First-principles data

UPaNa2O6 in #14 by r2SCAN meta-GGA → CBM effective mass 5.10 m_e
LiNaCsAs in #160 by r2SCAN meta-GGA → CBM effective mass 0.16 m_e
ZnNaSeH in #166 by DFT-LDA → CBM effective mass 0.18 m_e
CoTeCl in #12 by DFT-LDA (remark: doubtful) → CBM effective mass 0.64 m_e
PuGaNa2Br6 in #146 by r2SCAN+rVV10 → CBM effective mass 37.00 m_e
ZrSc3K3Se8 in #166 by r2SCAN+rVV10 → CBM effective mass 0.89 m_e
Ba2Pd2TeSe in C2/m by HSE06 hybrid DFT → CBM effective mass 0.11 m_e
Sr3Al2O6 (tristrontium aluminate) in #139 by r2SCAN, without spin-orbit coupling, over all directions → CBM effective mass 0.68 m_e
PbCsAsCl6 in #149 by r2SCAN+rVV10 → CBM effective mass 1.10 m_e
Pb2CdPuO6 in C2/m by r2SCAN meta-GGA → CBM effective mass 13.00 m_e
AlAgP2S6 in #43 by r2SCAN meta-GGA → CBM effective mass 0.89 m_e
Mn3BiO8 in #212 by r2SCAN+U → CBM effective mass 1.40 m_e
pyrochlore cadmium pyroantimonate by r2SCAN meta-GGA → CBM effective mass 0.23 m_e
SnK3Te3 in #14 by r2SCAN+rVV10 → CBM effective mass 1.10 m_e
CdCu2SiS2Se2 in #5 by DFT (PBEsol) → CBM effective mass 0.11 m_e
WMo3O12 in #8, +2% biaxial strain in the (001) plane by r2SCAN+rVV10 (remark: doubtful) → CBM effective mass 1.20 m_e
In2Ga3Al2P7 in R3m by r2SCAN meta-GGA (remark: doubtful) → CBM effective mass 0.16 m_e
InZnAgS3 in #8 by optB88-vdW → CBM effective mass 0.10 m_e
UTlSeS2 in #59 by r2SCAN+rVV10 → CBM effective mass 1.30 m_e
C18H28F6O6Zn in P-1 by r2SCAN+rVV10 → CBM effective mass 30.00 m_e
WBaS4 in #141 by vdW-DF3-opt1 → CBM effective mass 0.58 m_e
PbCd2Se2Te in #156, on the lattice of Cd2HgSe2Te by HSE06 hybrid DFT → CBM effective mass 0.34 m_e
C5H5NCl2 in #11 by r2SCAN+rVV10 → CBM effective mass 5.50 m_e
NaHg2TcO4 in I-4m2 by r2SCAN+rVV10 → CBM effective mass 6.70 m_e